{"formula": "ThCoSiC", "sg": "P4/nmm, no. 129", "xc": "r2SCAN", "unscreened plasma frequency [eV]": 4.00, "rms band velocity at the Fermi level [×10⁵ m/s]": 4.76, "bulk resistivity × electron mean free path [×10⁻¹⁶ Ω m²]": 14.9, "minimum unscreened plasma frequency [eV]": 3.30, "maximum plasma frequency [eV]": 5.12, "resistivity × MFP along the best axis [×10⁻¹⁶ Ω m²]": 9.32}
{"formula": "Tl3WO7", "sg": "Cmcm, no. 63", "xc": "r2SCAN", "unscreened plasma frequency [eV]": 1.77, "rms band velocity at the Fermi level [×10⁵ m/s]": 4.46, "bulk resistivity × electron mean free path [×10⁻¹⁶ Ω m²]": 73.1, "minimum unscreened plasma frequency [eV]": 0.55, "maximum plasma frequency [eV]": 2.91, "resistivity × MFP along the best axis [×10⁻¹⁶ Ω m²]": 27.6}
{"formula": "HfV6Ga6", "sg": "Immm, no. 71", "xc": "r2SCAN", "unscreened plasma frequency [eV]": 2.67, "rms band velocity at the Fermi level [×10⁵ m/s]": 2.83, "bulk resistivity × electron mean free path [×10⁻¹⁶ Ω m²]": 21.1, "minimum unscreened plasma frequency [eV]": 2.17, "maximum plasma frequency [eV]": 3.13, "resistivity × MFP along the best axis [×10⁻¹⁶ Ω m²]": 15.5}
{"formula": "CaPd5Au2", "sg": "I4/mmm, no. 139", "xc": "r2SCAN", "unscreened plasma frequency [eV]": 4.39, "rms band velocity at the Fermi level [×10⁵ m/s]": 4.73, "bulk resistivity × electron mean free path [×10⁻¹⁶ Ω m²]": 14.4, "minimum unscreened plasma frequency [eV]": 4.37, "maximum plasma frequency [eV]": 4.42, "resistivity × MFP along the best axis [×10⁻¹⁶ Ω m²]": 13.7}
{"formula": "Sr3Zn9Al2", "sg": "Immm, no. 71", "xc": "r2SCAN", "unscreened plasma frequency [eV]": 4.05, "rms band velocity at the Fermi level [×10⁵ m/s]": 5.94, "bulk resistivity × electron mean free path [×10⁻¹⁶ Ω m²]": 19.7, "minimum unscreened plasma frequency [eV]": 3.29, "maximum plasma frequency [eV]": 4.93, "resistivity × MFP along the best axis [×10⁻¹⁶ Ω m²]": 13.3}
{"formula": "Ti6C2N", "sg": "P42/mnm", "xc": "r2SCAN", "unscreened plasma frequency [eV]": 3.65, "rms band velocity at the Fermi level [×10⁵ m/s]": 3.40, "bulk resistivity × electron mean free path [×10⁻¹⁶ Ω m²]": 13.2, "minimum unscreened plasma frequency [eV]": 3.48, "maximum plasma frequency [eV]": 3.96, "resistivity × MFP along the best axis [×10⁻¹⁶ Ω m²]": 11.2}
{"formula": "LaFeSiN", "sg": "P4/nmm, no. 129", "xc": "r2SCAN", "unscreened plasma frequency [eV]": 2.90, "rms band velocity at the Fermi level [×10⁵ m/s]": 4.37, "bulk resistivity × electron mean free path [×10⁻¹⁶ Ω m²]": 28.0, "minimum unscreened plasma frequency [eV]": 2.48, "maximum plasma frequency [eV]": 3.09, "resistivity × MFP along the best axis [×10⁻¹⁶ Ω m²]": 24.9}
{"formula": "Ta2NiB2", "sg": "P4/mbm, no. 127", "xc": "r2SCAN", "unscreened plasma frequency [eV]": 3.57, "rms band velocity at the Fermi level [×10⁵ m/s]": 3.42, "bulk resistivity × electron mean free path [×10⁻¹⁶ Ω m²]": 14.7, "minimum unscreened plasma frequency [eV]": 3.49, "maximum plasma frequency [eV]": 3.61, "resistivity × MFP along the best axis [×10⁻¹⁶ Ω m²]": 14.2}
{"formula": "KAg2SbBr8", "sg": "P-1", "xc": "r2SCAN+rVV10", "unscreened plasma frequency [eV]": 1.42, "rms band velocity at the Fermi level [×10⁵ m/s]": 2.65, "bulk resistivity × electron mean free path [×10⁻¹⁶ Ω m²]": 70.3, "minimum unscreened plasma frequency [eV]": 0.36, "maximum plasma frequency [eV]": 2.24, "resistivity × MFP along the best axis [×10⁻¹⁶ Ω m²]": 30.3}
{"formula": "TiW2", "sg": "Fmmm, no. 69", "xc": "r2SCAN", "unscreened plasma frequency [eV]": 6.01, "rms band velocity at the Fermi level [×10⁵ m/s]": 5.11, "bulk resistivity × electron mean free path [×10⁻¹⁶ Ω m²]": 7.67, "minimum unscreened plasma frequency [eV]": 5.45, "maximum plasma frequency [eV]": 6.54, "resistivity × MFP along the best axis [×10⁻¹⁶ Ω m²]": 6.55}
{"formula": "Sc3Ti", "sg": "P63/mmc, no. 194", "xc": "r2SCAN", "unscreened plasma frequency [eV]": 2.54, "rms band velocity at the Fermi level [×10⁵ m/s]": 2.16, "bulk resistivity × electron mean free path [×10⁻¹⁶ Ω m²]": 17.1, "minimum unscreened plasma frequency [eV]": 1.97, "maximum plasma frequency [eV]": 3.40, "resistivity × MFP along the best axis [×10⁻¹⁶ Ω m²]": 9.83}
{"formula": "Fr2YbF4", "sg": "I4/mmm, no. 139", "xc": "r2SCAN", "unscreened plasma frequency [eV]": 1.37, "rms band velocity at the Fermi level [×10⁵ m/s]": 1.56, "bulk resistivity × electron mean free path [×10⁻¹⁶ Ω m²]": 109, "minimum unscreened plasma frequency [eV]": 1.29, "maximum plasma frequency [eV]": 1.41, "resistivity × MFP along the best axis [×10⁻¹⁶ Ω m²]": 95.8}
{"formula": "BaMg2", "sg": "Fd-3m, no. 227", "xc": "r2SCAN", "unscreened plasma frequency [eV]": 3.46, "rms band velocity at the Fermi level [×10⁵ m/s]": 3.47, "bulk resistivity × electron mean free path [×10⁻¹⁶ Ω m²]": 16.3}
{"formula": "SrAu10Al2", "sg": "Fmmm", "xc": "r2SCAN", "unscreened plasma frequency [eV]": 4.66, "rms band velocity at the Fermi level [×10⁵ m/s]": 8.01, "bulk resistivity × electron mean free path [×10⁻¹⁶ Ω m²]": 19.5, "minimum unscreened plasma frequency [eV]": 4.18, "maximum plasma frequency [eV]": 4.95, "resistivity × MFP along the best axis [×10⁻¹⁶ Ω m²]": 17.4}
{"formula": "MgZrAu2Zn2", "sg": "P-3m1", "xc": "r2SCAN", "unscreened plasma frequency [eV]": 5.21, "rms band velocity at the Fermi level [×10⁵ m/s]": 6.12, "bulk resistivity × electron mean free path [×10⁻¹⁶ Ω m²]": 11.9, "minimum unscreened plasma frequency [eV]": 5.08, "maximum plasma frequency [eV]": 5.45, "resistivity × MFP along the best axis [×10⁻¹⁶ Ω m²]": 11.1}
{"formula": "PdAu14As", "sg": "Amm2", "xc": "r2SCAN", "unscreened plasma frequency [eV]": 4.54, "rms band velocity at the Fermi level [×10⁵ m/s]": 6.40, "bulk resistivity × electron mean free path [×10⁻¹⁶ Ω m²]": 16.6, "minimum unscreened plasma frequency [eV]": 4.45, "maximum plasma frequency [eV]": 4.64, "resistivity × MFP along the best axis [×10⁻¹⁶ Ω m²]": 15.5}
{"formula": "NbCoAuZn", "sg": "P4mm", "xc": "r2SCAN", "unscreened plasma frequency [eV]": 4.97, "rms band velocity at the Fermi level [×10⁵ m/s]": 5.94, "bulk resistivity × electron mean free path [×10⁻¹⁶ Ω m²]": 12.7, "minimum unscreened plasma frequency [eV]": 3.63, "maximum plasma frequency [eV]": 5.52, "resistivity × MFP along the best axis [×10⁻¹⁶ Ω m²]": 10.1}
{"formula": "CuCo3S8", "sg": "R-3, no. 148", "xc": "r2SCAN", "unscreened plasma frequency [eV]": 2.31, "rms band velocity at the Fermi level [×10⁵ m/s]": 3.38, "bulk resistivity × electron mean free path [×10⁻¹⁶ Ω m²]": 37.0, "minimum unscreened plasma frequency [eV]": 2.21, "maximum plasma frequency [eV]": 2.36, "resistivity × MFP along the best axis [×10⁻¹⁶ Ω m²]": 35.2}
{"formula": "CaAu3Ge2", "sg": "C2/m, no. 12", "xc": "r2SCAN", "unscreened plasma frequency [eV]": 4.40, "rms band velocity at the Fermi level [×10⁵ m/s]": 6.76, "bulk resistivity × electron mean free path [×10⁻¹⁶ Ω m²]": 18.5, "minimum unscreened plasma frequency [eV]": 3.54, "maximum plasma frequency [eV]": 4.83, "resistivity × MFP along the best axis [×10⁻¹⁶ Ω m²]": 16.2}
{"formula": "Sc2Rh2Zn", "sg": "Immm, no. 71", "xc": "r2SCAN", "unscreened plasma frequency [eV]": 4.35, "rms band velocity at the Fermi level [×10⁵ m/s]": 4.84, "bulk resistivity × electron mean free path [×10⁻¹⁶ Ω m²]": 13.4, "minimum unscreened plasma frequency [eV]": 3.42, "maximum plasma frequency [eV]": 5.34, "resistivity × MFP along the best axis [×10⁻¹⁶ Ω m²]": 9.11}
{"formula": "Ag3Bi2SnSe6", "sg": "C2/m, no. 12", "xc": "r2SCAN", "unscreened plasma frequency [eV]": 2.62, "rms band velocity at the Fermi level [×10⁵ m/s]": 5.82, "bulk resistivity × electron mean free path [×10⁻¹⁶ Ω m²]": 42.3, "minimum unscreened plasma frequency [eV]": 2.34, "maximum plasma frequency [eV]": 2.92, "resistivity × MFP along the best axis [×10⁻¹⁶ Ω m²]": 34.5}
{"formula": "Ca4In3Ge4", "sg": "C2/m, no. 12", "xc": "r2SCAN", "unscreened plasma frequency [eV]": 2.76, "rms band velocity at the Fermi level [×10⁵ m/s]": 5.33, "bulk resistivity × electron mean free path [×10⁻¹⁶ Ω m²]": 36.4, "minimum unscreened plasma frequency [eV]": 2.37, "maximum plasma frequency [eV]": 3.13, "resistivity × MFP along the best axis [×10⁻¹⁶ Ω m²]": 27.9}
{"formula": "HfNb2Al", "sg": "P21/m, no. 11", "xc": "r2SCAN", "unscreened plasma frequency [eV]": 4.33, "rms band velocity at the Fermi level [×10⁵ m/s]": 4.11, "bulk resistivity × electron mean free path [×10⁻¹⁶ Ω m²]": 11.8, "minimum unscreened plasma frequency [eV]": 2.62, "maximum plasma frequency [eV]": 5.75, "resistivity × MFP along the best axis [×10⁻¹⁶ Ω m²]": 6.88}
{"formula": "SrRhPdSnSb", "sg": "P4/nmm, no. 129", "xc": "r2SCAN", "unscreened plasma frequency [eV]": 4.24, "rms band velocity at the Fermi level [×10⁵ m/s]": 5.81, "bulk resistivity × electron mean free path [×10⁻¹⁶ Ω m²]": 16.3, "minimum unscreened plasma frequency [eV]": 2.39, "maximum plasma frequency [eV]": 4.92, "resistivity × MFP along the best axis [×10⁻¹⁶ Ω m²]": 12.1}